Calculated properties

With GGA-PBE, we obtain for beta-stannous telluride a unit-cell volume (8 atoms) of 265.8 Å³ and a volume per atom of 33.23 Å³. With PET-MAD-S 1.6 (machine-learned potential), we obtain for V5GaGe2 (I4/mcm) a conventional cell volume (Z = 4) of 438.4 Å³. With GGA-PBEsol, we obtain for rh-diindium trioxide a unit-cell volume (hexagonal axes) of 383.7 Å³ and a number of atoms in the cell of 30. With r²SCAN, we obtain for Li4ZnN3H3 (Imm2) a cell volume (Z = 2) of 176.2 Å³.